* K2SrUCl8 (space group P2/m): r2SCAN+U energy separation to the next valence band of the same spin 0.05 eV, ΔE to VB top of opposite spin 0.45 eV
* PaSnI6 (space group C2/m): r2SCAN+rVV10 energy separation to the next valence band of the same spin 0.79 eV
* BaLaCuRuO6 (space group P1): r²SCAN energy separation to the next valence band of the same spin 0.10 eV
* Cs3Bi2UTe6 (space group C2/m): r2SCAN+rVV10 energy separation to the next valence band of the same spin 0.04 eV
* CsAcMnTe3 (space group P21/m): r2SCAN+rVV10 energy separation to the next valence band of the same spin 0.03 eV
* Sr3LaCo2Ta2O12 (space group Pm): r2SCAN+U energy separation to the next valence band of the same spin 0.06 eV
* Rb2MnBr2Cl2 (space group Immm): r2SCAN+U+rVV10 energy separation to the next valence band of the same spin 0.05 eV
* UCl3·7H2O (space group P-1): r2SCAN+rVV10 energy separation to the next valence band of the same spin 0.00 eV
* Ca2ZrWO6 (space group P21/c): r2SCAN+U energy separation to the next valence band of the same spin 0.00 eV
* CaY2BiO6 (space group R3): r²SCAN energy separation to the next valence band of the same spin 1.31 eV
* CuCdF4 (space group I4/mcm): r²SCAN energy separation to the next valence band of the same spin 0.00 eV
* Li2CaMoCl8 (space group P-1): r2SCAN+U+rVV10 energy separation to the next valence band of the same spin 0.18 eV
* Ag5Br2F5 (space group P-1): r²SCAN energy separation to the next valence band of the same spin 0.00 eV
* Na2USnSe4 (space group P2/m): r2SCAN+rVV10 energy separation to the next valence band of the same spin 0.03 eV
* Cs2CeFe2O6 (space group R-3m): r2SCAN+U energy separation to the next valence band of the same spin 0.02 eV
* Ba2CuUO6 (space group I4/m): r²SCAN energy separation to the next valence band of the same spin 0.05 eV
* Li2AgF6 (space group P42/mnm): r²SCAN energy separation to the next valence band of the same spin 0.00 eV
* K2ScNpTe4 (space group P2/m): r2SCAN+rVV10 energy separation to the next valence band of the same spin 0.22 eV
* SrCaBiCmO6 (space group P-1): r²SCAN energy separation to the next valence band of the same spin 0.01 eV
* SrCoCl4 (space group I41/a): r2SCAN+U+rVV10 energy separation to the next valence band of the same spin 0.11 eV
* Ca5SbP2 (space group I4/mcm): r2SCAN+rVV10 energy separation to the next valence band of the same spin 0.00 eV
* RbKFeCl4 (space group P21): r2SCAN+U+rVV10 energy separation to the next valence band of the same spin 0.86 eV
* Na2Y2NpS6 (space group C2/m): r2SCAN+rVV10 energy separation to the next valence band of the same spin 0.00 eV
* potassium hexachlorotungstate(IV) (K2WCl6) (space group C2/m): r2SCAN+U+rVV10 energy separation to the next valence band of the same spin 0.13 eV